When the lanthanum selenide La5Se7 in C2/m, monoclinic is calculated with r2SCAN+rVV10, the cell volume V (Z = 2) is 719.3 Å³.
When intermetallic Co3Ag in P6_3/mmc, hexagonal is calculated with DFT-PBE, the volume of the unit cell (Z = 2) is 101.4 Å³ and the volume per atom is 12.67 Å³.
When cubic indium monophosphide in F-43m, cubic is calculated with PBE+D3(BJ), the cell volume V is 204.5 Å³ and the number of formula units Z is 4.
We ran DFT-r2SCAN on the magnesium hafnium nitride MgHf23N12 in Pmm2, orthorhombic and found that its unit cell volume (36 atoms) is 551.5 Å³.